DFT results

compound & space group & method & result \\
\hline
ZnIBr & Ima2 & r2SCAN+rVV10 & electron mass (along a) 0.47 m_e; electron mass (along b) 0.66 m_e; electron mass (along c) 0.78 m_e \\
NiPdPuO6 & P-31c & r2SCAN+U & electron mass (in the ab plane) 6.2 m_e; electron mass (along c) 50 m_e \\
C10H15ClCuN2O2S & P-1 & r2SCAN+rVV10 & electron mass (at 12° from c) 30 m_e \\
NpHBr5 & C2/c & r2SCAN+rVV10 & electron mass (along [101]) 3.4 m_e \\